| Formula | Space group | System | Theory | Result |
|---|---|---|---|---|
| CsFr₂H₃ | P3̄m1, trigonal | element: H | r²SCAN, harmonic | upper-to-lower edge frequency ratio of the lowest phonon band gap (r2SCAN, 1 if no gap) 3.93; phonon zero-point energy computed with the r2SCAN functional 46.7 meV atom⁻¹; DFT (r2SCAN) vibrational entropy at T = 298 K 228.6 J/(mol K); r2SCAN H phonon band center 457 cm⁻¹; ⟨F⟩_H (r²SCAN) 13 N/m |
| Mg₂Tc | P4/nmm, tetragonal | - | r²SCAN, harmonic | upper-to-lower edge frequency ratio of the lowest phonon band gap (r2SCAN, 1 if no gap) 1; phonon zero-point energy computed with the r2SCAN functional 38.8 meV atom⁻¹; DFT (r2SCAN) vibrational entropy at T = 298 K 81.9 J/(mol K) |
| Ba₅F₁₂K₂ | R3̄m, rhombohedral | - | r²SCAN+rVV10, harmonic | upper-to-lower edge frequency ratio of the lowest phonon band gap (r2SCAN, 1 if no gap) 1; phonon zero-point energy computed with the r2SCAN functional 34.1 meV atom⁻¹; DFT (r2SCAN) vibrational entropy at T = 298 K 600 J/(mol K) |
| BeCd₃Te₄ | I4̄2m, tetragonal | - | r²SCAN+rVV10, harmonic | upper-to-lower edge frequency ratio of the lowest phonon band gap (r2SCAN, 1 if no gap) 2.4; phonon zero-point energy computed with the r2SCAN functional 26.4 meV atom⁻¹; DFT (r2SCAN) vibrational entropy at T = 298 K 336.8 J/(mol K) |
| HfN₂Ta | Pbcm, orthorhombic | - | r²SCAN, harmonic | upper-to-lower edge frequency ratio of the lowest phonon band gap (r2SCAN, 1 if no gap) 1.91; phonon zero-point energy computed with the r2SCAN functional 65.2 meV atom⁻¹; DFT (r2SCAN) vibrational entropy at T = 298 K 80.8 J/(mol K) |
| Br₄Na₂Zn | Pnma, orthorhombic | - | r²SCAN, harmonic | upper-to-lower edge frequency ratio of the lowest phonon band gap (r2SCAN, 1 if no gap) 1.12; phonon zero-point energy computed with the r2SCAN functional 21.2 meV atom⁻¹; DFT (r2SCAN) vibrational entropy at T = 298 K 311.5 J/(mol K) |
| half-Heusler RuSbTa | - | - | r²SCAN+rVV10, harmonic | upper-to-lower edge frequency ratio of the lowest phonon band gap (r2SCAN, 1 if no gap) 1.05; phonon zero-point energy computed with the r2SCAN functional 32.1 meV atom⁻¹; DFT (r2SCAN) vibrational entropy at T = 298 K 96.0 J/(mol K) |
| B₂Ba₄N₄O | Cmce, orthorhombic | - | r²SCAN, harmonic | upper-to-lower edge frequency ratio of the lowest phonon band gap (r2SCAN, 1 if no gap) 1.56; phonon zero-point energy computed with the r2SCAN functional 66.8 meV atom⁻¹; DFT (r2SCAN) vibrational entropy at T = 298 K 316 J/(mol K) |
| AcHO | R3̄m, rhombohedral | - | r²SCAN, harmonic | upper-to-lower edge frequency ratio of the lowest phonon band gap (r2SCAN, 1 if no gap) 1.55; phonon zero-point energy computed with the r2SCAN functional 77.2 meV atom⁻¹; DFT (r2SCAN) vibrational entropy at T = 298 K 63.9 J/(mol K) |
| GaNTa₃ | Cmcm, orthorhombic | - | r²SCAN, harmonic | upper-to-lower edge frequency ratio of the lowest phonon band gap (r2SCAN, 1 if no gap) 1.15; phonon zero-point energy computed with the r2SCAN functional 43.0 meV atom⁻¹; DFT (r2SCAN) vibrational entropy at T = 298 K 145.0 J/(mol K) |
| O₇TiV₂ | C2, monoclinic | - | r²SCAN, harmonic | upper-to-lower edge frequency ratio of the lowest phonon band gap (r2SCAN, 1 if no gap) 1.13; phonon zero-point energy computed with the r2SCAN functional 75.5 meV atom⁻¹; DFT (r2SCAN) vibrational entropy at T = 298 K 189 J/(mol K) |
| pyrite-type S₂Zn | - | - | r²SCAN, harmonic | upper-to-lower edge frequency ratio of the lowest phonon band gap (r2SCAN, 1 if no gap) 1.82; phonon zero-point energy computed with the r2SCAN functional 39.8 meV atom⁻¹; DFT (r2SCAN) vibrational entropy at T = 298 K 88.2 J/(mol K) |
| GeMg₂O₄ | P3̄m1, trigonal | - | r²SCAN, harmonic | upper-to-lower edge frequency ratio of the lowest phonon band gap (r2SCAN, 1 if no gap) 1.11; phonon zero-point energy computed with the r2SCAN functional 75.5 meV atom⁻¹; DFT (r2SCAN) vibrational entropy at T = 298 K 109.9 J/(mol K) |
| Pd₂RhTh | P4/mmm, tetragonal | - | r²SCAN+rVV10, harmonic | upper-to-lower edge frequency ratio of the lowest phonon band gap (r2SCAN, 1 if no gap) 1; phonon zero-point energy computed with the r2SCAN functional 22.0 meV atom⁻¹; DFT (r2SCAN) vibrational entropy at T = 298 K 161.2 J/(mol K) |
| Ni₄SiZn₃ | P4/mmm, tetragonal | - | r²SCAN, harmonic | upper-to-lower edge frequency ratio of the lowest phonon band gap (r2SCAN, 1 if no gap) 1.14; phonon zero-point energy computed with the r2SCAN functional 36.5 meV atom⁻¹; DFT (r2SCAN) vibrational entropy at T = 298 K 234.4 J/(mol K) |
| CsMo₂O₈Sc | P3̄m1, trigonal | - | r²SCAN, harmonic | upper-to-lower edge frequency ratio of the lowest phonon band gap (r2SCAN, 1 if no gap) 1.34; phonon zero-point energy computed with the r2SCAN functional 66.1 meV atom⁻¹; DFT (r2SCAN) vibrational entropy at T = 298 K 311 J/(mol K) |